{"compound": "CH4N2O", "space_group": "Pnma, #62", "method": "HSE06+D3", "volume of the conventional unit cell [Å³]": 261.1, "number of formula units Z": 4}
{"compound": "Ni", "space_group": "I4/mmm, #139", "method": "MACE-MPA-0 (machine-learned potential)", "volume of the conventional unit cell [Å³]": 21.89, "number of atoms in the cell": 2}
{"compound": "indium aluminum gallium arsenide In4AlGaAs6", "space_group": "Cm, #8", "method": "r²SCAN", "volume of the conventional unit cell [Å³]": 634.5, "number of formula units Z": 2}
{"compound": "Na2ZnSi2O6", "space_group": "Fdd2, #43", "method": "r²SCAN", "volume of the conventional unit cell (Z = 8) [Å³]": 1125}
{"compound": "Cd5Te4Se", "space_group": "R3m", "method": "r²SCAN+rVV10", "volume of the conventional unit cell (hexagonal axes) [Å³]": 999.3, "number of formula units Z": 3}
{"compound": "elpasolite K2NaAlF6", "method": "r²SCAN", "volume of the conventional unit cell [Å³]": 525.1, "number of atoms in the cell": 40}
{"compound": "Ga5C4", "space_group": "P2/m", "method": "r²SCAN", "volume of the conventional unit cell (72 atoms) [Å³]": 1111, "volume per atom [Å³]": 15.43}
{"compound": "R8 Si", "method": "PBEsol", "volume of the conventional unit cell (hexagonal axes, 24 atoms) [Å³]": 425.5, "volume per atom [Å³]": 17.73}
{"compound": "Rb2H2Te", "space_group": "C2/c", "method": "r²SCAN", "volume of the conventional unit cell [Å³]": 623.7, "number of atoms in the cell": 20}
{"compound": "TaSi7C8", "space_group": "P3m1, #156", "method": "GFN1-xTB (tight binding)", "volume of the conventional unit cell [Å³]": 185.8, "number of atoms in the cell": 16}
{"compound": "LaPtAuAl2", "space_group": "P4/nmm", "method": "r²SCAN", "volume of the conventional unit cell (10 atoms) [Å³]": 202.0, "volume per atom [Å³]": 20.20}
{"compound": "VSbO5", "space_group": "C2/c, #15", "method": "r²SCAN", "volume of the conventional unit cell (28 atoms) [Å³]": 402.9, "volume per atom [Å³]": 14.39}
{"compound": "HfZrZn2", "space_group": "P4mm", "method": "LAK", "volume of the conventional unit cell [Å³]": 77.04, "number of formula units Z": 1}
{"compound": "Li2Pt intermetallic", "space_group": "P6/mmm, #191", "method": "PET-MAD-S 1.6 (machine-learned potential)", "volume of the conventional unit cell (Z = 1) [Å³]": 40.02}
{"compound": "Mo4IrRhNi2 intermetallic", "space_group": "P4/mmm, #123", "method": "HSEsol", "volume of the conventional unit cell (8 atoms) [Å³]": 106.6}
{"compound": "VNbO4", "space_group": "Pmma", "method": "r²SCAN+D3(BJ)", "volume of the conventional unit cell (Z = 2) [Å³]": 213.4}
{"compound": "ScMg2Ag intermetallic", "space_group": "F-43m, #216", "method": "r²SCAN", "volume of the conventional unit cell [Å³]": 320.0, "number of atoms in the cell": 16}
{"compound": "Ni2CuSn intermetallic", "space_group": "Pmmm, #47", "method": "r²SCAN", "volume of the conventional unit cell [Å³]": 207.6, "number of formula units Z": 4, "volume per atom [Å³]": 12.97}
{"compound": "W4S6TeSe", "space_group": "Pm, #6", "method": "PET-MAD-S 1.6+D3(BJ) (machine-learned potential)", "volume of the conventional unit cell (12 atoms) [Å³]": 228.8}
{"compound": "cesium palladium selenide Cs2PdSe8", "space_group": "I41/acd, #142", "method": "r²SCAN", "volume of the conventional unit cell [Å³]": 3052, "number of atoms in the cell": 88}
{"compound": "BiOF", "space_group": "R-3m, #166", "method": "r²SCAN", "volume of the conventional unit cell (hexagonal axes, 18 atoms) [Å³]": 278.6, "volume per atom [Å³]": 15.48}
{"compound": "barium germanide BaGe6", "space_group": "Cmcm, #63", "method": "r²SCAN", "volume of the conventional unit cell (28 atoms) [Å³]": 672.5}
{"compound": "potassium strontium copper chloride KSr2Cu2Cl2", "space_group": "P-6m2, #187", "method": "r²SCAN", "volume of the conventional unit cell (Z = 1) [Å³]": 190.5, "volume per atom [Å³]": 27.21}
{"compound": "barium bismuth sulfide Ba4Bi2S", "space_group": "C2/m, #12", "method": "HSE06", "volume of the conventional unit cell (14 atoms) [Å³]": 579.0}